First-principles data

According to SevenNet-l3i5 (machine-learned potential), rhombohedral F₆NiSn [R-3] has a lowest optical phonon frequency at Γ (imaginary shown as negative) of 99.63 cm⁻¹.

At the PBEsol level, monoclinic Ca₂HfP₃SbZr [Pm] shows a lowest optical phonon frequency at Γ (imaginary shown as negative) of 82.97 cm⁻¹.

According to PET-OMAD-S (machine-learned potential), hexagonal C₂PSiV₄ [P-6m2] has a lowest optical phonon frequency at Γ (imaginary shown as negative) of 149.6 cm⁻¹.

According to LDA, orthorhombic AsCaH [Pnma] has a lowest optical phonon frequency at Γ (imaginary shown as negative) of 72.75 cm⁻¹.

According to r2SCAN, Ga5AsSb4 [R3m] (remark: metallic, and in good metals electrons carry most of the heat; the lattice part leaves out scattering by electrons, so may be too high) has a lowest optical phonon frequency at Γ (imaginary shown as negative) of 35.97 cm⁻¹, a κ_l,avg (300 K) of 20.98 W/mK, a phonon thermal conductivity κ_ph in the plane normal to c at 300 K of 22.38 W/mK and a direction-averaged lattice contribution to the thermal conductivity at 300 K with every element isotopically pure of 21.40 W/mK.

At the vdW-DF2 level, tetragonal GeZr₂ [P4/nmm] shows a lowest optical phonon frequency at Γ (imaginary shown as negative) of 91.52 cm⁻¹.

According to HSE12, rhombohedral CMgTi₂ [R3m] has a lowest optical phonon frequency at Γ (imaginary shown as negative) of 114.6 cm⁻¹.

According to r2SCAN, trigonal O₆Si₂Zr [P-31m] has a lowest optical phonon frequency at Γ (imaginary shown as negative) of 207.4 cm⁻¹, a κ_l,avg (300 K) of 21.05 W/mK, a phonon thermal conductivity κ_ph in the plane normal to c at 300 K of 22.76 W/mK, a κ_L,c(300 K) of 17.64 W/mK and a direction-averaged lattice contribution to the thermal conductivity at 300 K with every element isotopically pure of 21.56 W/mK.

At the GFN1-xTB (tight binding) level, WGe5C6 [C222] shows a lowest optical phonon frequency at Γ (imaginary shown as negative) of 104.3 cm⁻¹.

According to PBEsol, trigonal As₂O₆Pb [P-31m] has a lowest optical phonon frequency at Γ (imaginary shown as negative) of 84.76 cm⁻¹.

At the PBEsol level, tetragonal Fe₄MoV₅ [P4/mmm] shows a lowest optical phonon frequency at Γ (imaginary shown as negative) of 65.54 cm⁻¹.

At the PET-MAD-S 1.6 (machine-learned potential) level, trigonal Hf₂N₃Sc [P-3m1] shows a lowest optical phonon frequency at Γ (imaginary shown as negative) of 107.3 cm⁻¹.

According to vdW-DF-cx, InZnF3 [Pm-3m] has a lowest optical phonon frequency at Γ (imaginary shown as negative) of 71.07 cm⁻¹.

At the PBE0-1/3 level, orthorhombic C₃Ge₂Zr [Imm2] shows a lowest optical phonon frequency at Γ (imaginary shown as negative) of 138.9 cm⁻¹.

At the PBEsol level, Hf2MoAu [Fm-3m] shows a lowest optical phonon frequency at Γ (imaginary shown as negative) of 122.0 cm⁻¹, a λ of 0.399 and an electron mean free path at 300 K of 5.486 nm.

At the PBEsol level, tetragonal AgMg₂Sc₃ [P4/mmm] shows a lowest optical phonon frequency at Γ (imaginary shown as negative) of 88.93 cm⁻¹, an ab-plane electron-phonon resistivity at 300 K of 37.25 μΩ·cm, a ρ_ph(300 K) along c of 41.01 μΩ·cm, a λ of 0.367 and an electron mean free path at 300 K of 3.685 nm.

According to LDA, orthorhombic CGe₃Si₃Sn [Amm2] has a lowest optical phonon frequency at Γ (imaginary shown as negative) of 60.06 cm⁻¹.

According to HSE06, Cd2Hg2ZnS5 [I-4m2] (-1% biaxial strain in the (001) plane) has a lowest optical phonon frequency at Γ (imaginary shown as negative) of 28.62 cm⁻¹.

According to PET-OMat-S (machine-learned potential), MoPt3 [Pmmn] has a lowest optical phonon frequency at Γ (imaginary shown as negative) of 72.92 cm⁻¹.

At the r2SCAN level, ThO2 [Fm-3m] (at 9 GPa) shows a lowest optical phonon frequency at Γ (imaginary shown as negative) of 306.8 cm⁻¹, a κ_l,avg (300 K) of 26.88 W/mK and a direction-averaged lattice contribution to the thermal conductivity at 300 K with every element isotopically pure of 26.91 W/mK. Experiment gives ThO2 (Fm-3m) at ambient pressure a thermal conductivity of 13 W/(m K) (300 K, sample density 9.1 g/cm3).

At the PET-OMAD-S (machine-learned potential) level, tetragonal In₂N₄SnZn [I-4] shows a lowest optical phonon frequency at Γ (imaginary shown as negative) of 120.6 cm⁻¹.

According to r2SCAN+D3(BJ), cubic gallium antimonate [F-43m] has a lowest optical phonon frequency at Γ (imaginary shown as negative) of -131.1 cm⁻¹, a ⟨ε_∞⟩ of 2.342, an orientationally averaged refractive index in the long-wavelength limit of 1.530 and a birefringence (n_e − n_o) of 0.000.

At the WC level, Hf2MoIn [P4/mmm] (at 6 GPa) shows a lowest optical phonon frequency at Γ (imaginary shown as negative) of 98.31 cm⁻¹.

According to PET-MAD-S 1.6 (machine-learned potential), tetragonal HfPt₄Sb₄Ti₂ [I-42m] has a lowest optical phonon frequency at Γ (imaginary shown as negative) of 68.09 cm⁻¹, a κ_l,avg (300 K) of 4.979 W/mK, a phonon thermal conductivity κ_ph in the plane normal to c at 300 K of 5.009 W/mK, a κ_L,c(300 K) of 4.919 W/mK and a direction-averaged lattice contribution to the thermal conductivity at 300 K with every element isotopically pure of 5.002 W/mK.